DFT results

Crystal; Symmetry; Functional; Result
intermetallic Ni2Al3; I4/mmm; SCAN+rVV10; unit-cell volume (Z = 2) 123.4 Å³
F6LiP; Fm-3m; HSE06 hybrid DFT; volume of the unit cell (32 atoms) 390.9 Å³
Li6Mg3Ga; P21/m; r2SCAN meta-GGA; "unit-cell volume (20 atoms) 373.6 Å³; volume per atom 18.68 Å³"
C2H4As4; Cc; r2SCAN+D3(BJ); "cell volume V 626.0 Å³; number of atoms in the cell 40; volume per atom 15.65 Å³"
GeO6PbS; P312; MACE-MPA-0 (machine-learned potential); "conventional cell volume (Z = 1) 110.9 Å³; volume per atom 12.32 Å³"
LaTaO4; P-4m2; DFT (PBE); "unit cell volume 76.74 Å³; number of formula units Z 1"
Na2YGaI6 (sodium yttrium gallium iodide); R3; r2SCAN+rVV10; unit cell volume (hexagonal axes, 30 atoms) 1150 Å³
fct FePt; -; DFT-LDA; "volume of the unit cell (Z = 1) 25.82 Å³; volume per atom 12.91 Å³"
intermetallic Ba6RhPd2Au; R3; r2SCAN meta-GGA; "unit-cell volume (hexagonal axes) 1198 Å³; number of atoms in the cell 30"
intermetallic Sr4ZnMg; P4/mmm; r2SCAN meta-GGA; "unit cell volume 241.6 Å³; number of atoms in the cell 6"
Cs3GaAs2 (cesium gallium arsenide); C2/c; DFT (PBEsol); "unit cell volume 1043 Å³; number of formula units Z 4"
Ni; -; DFT (PBE); unit-cell volume (4 atoms) 43.60 Å³